Calculated properties

- Li3Nb4VO12 (P1, no. 1): r2SCAN+U local magnetic moment on V 2.01 μ_B